Simulation summary

Compound, Symmetry, Method, Remark, Result
Ag₃Co₂F₇, "C2/m, #12", r²SCAN+U, -, cell volume V (24 atoms) 300.7 Å³
ZrTiW, Imma, PET-OMat-S (machine-learned potential), -, cell volume V 225.1 Å³; number of atoms in the cell 12
Rb₄OBrI, "I4mm, #107", SCAN+rVV10, -, cell volume V 522.3 Å³; number of formula units Z 2
Ba₄TlGa, "P4/mmm, #123", r²SCAN, -, cell volume V (Z = 1) 276.5 Å³
C₆H₁₀INO₂, "P1̄, #2", r²SCAN+rVV10, -, cell volume V (40 atoms) 391.6 Å³
Zr₃TiSe₈, "Immm, #71", GFN1-xTB (tight binding), -, cell volume V 1167 Å³; number of formula units Z 4
Pb₂ZrSnSe₆, "Cm, #8", PBEsol, -, cell volume V 622.8 Å³; number of formula units Z 2; volume per atom 31.14 Å³
Ag9Au7S8, R-3m, r²SCAN, -, cell volume V (hexagonal axes) 1483 Å³; number of formula units Z 3
Sc₃AgGa₂, "P4/mmm, #123", HSE06, -, cell volume V 115.6 Å³; number of formula units Z 1
ordered PbHf₀.₅Ti₀.₅O₃, "P4mm, #99", PBEsol+U, -, cell volume V (10 atoms) 133.9 Å³
V₆SnGe, "Pm3̄, #200", TM, -, cell volume V 113.3 Å³; number of formula units Z 1; volume per atom 14.17 Å³
LiCoP₂O₇, "P2₁, #4", r²SCAN+U, -, cell volume V 254.1 Å³; number of atoms in the cell 22
CoNi₂Cu₂, "I4mm, #107", EAM (force field), -, cell volume V (10 atoms) 113.2 Å³; volume per atom 11.32 Å³
Li₅O₂(O₂), "C2/m, #12", r²SCAN+rVV10, -, cell volume V 320.8 Å³; number of formula units Z 4
Zr6ZnSb2, P-62m, r²SCAN, -, cell volume V 197.7 Å³; number of atoms in the cell 9
VRu₂MoN₄, "P3m1, #156", PBEsol, -, cell volume V 75.11 Å³; number of atoms in the cell 8
Bi2Al4O9, Pbam, r²SCAN, -, cell volume V (Z = 2) 358.2 Å³; volume per atom 11.94 Å³
ordered Hg₀.₂₅Cd₀.₇₅S₀.₅Se₀.₅, "R3m, #160", optB86b-vdW, -, "cell volume V (hexagonal axes, 24 atoms) 657.5 Å³"
CuAlSeS, "Pm, #6", optPBE-vdW, -, cell volume V (8 atoms) 203.5 Å³
RuPdAs, P4/nmm, LDA, -, cell volume V (Z = 2) 90.38 Å³
YPd₇As₂, "I4/mmm, #139", r²SCAN, -, cell volume V (20 atoms) 338.8 Å³; volume per atom 16.94 Å³
GaB₂As₃, "Imm2, #44", PBEsol, -, cell volume V (12 atoms) 195.0 Å³; volume per atom 16.25 Å³
TiNiAl₂, "P3m1, #156", EAM (force field), -, cell volume V (4 atoms) 62.86 Å³; volume per atom 15.71 Å³
Fe, "Fm3̄m, #225", r²SCAN, doubtful, cell volume V (4 atoms) 39.73 Å³
Pr₂ScNbO₇, "Imma, #74", HSE06, -, cell volume V (44 atoms) 595.3 Å³
LaYMn₂Os₂P₄, "C222, #21", HSE03, -, cell volume V 313.7 Å³; number of atoms in the cell 20
K₂Pb₂S₃, "I2₁3, #199", r²SCAN, -, cell volume V (Z = 4) 898.0 Å³
tetragonal CaTiO₃, "I4/mcm, #140", PBEsol, -, cell volume V (20 atoms) 221.3 Å³; volume per atom 11.07 Å³
Zr2NiRuSi2, Pmc21, r²SCAN, -, cell volume V 185.9 Å³; number of formula units Z 2
SO₂, "Aea2, #41", PET-MAD-S 1.6+D3(BJ) (machine-learned potential), -, cell volume V 211.9 Å³; number of formula units Z 4
wurtzite BAs, -, LDA, -, cell volume V (4 atoms) 53.47 Å³
Ga₄CO₄, "Cmc2₁, #36", SevenNet-0+D3(BJ) (machine-learned potential), -, cell volume V (Z = 4) 499.1 Å³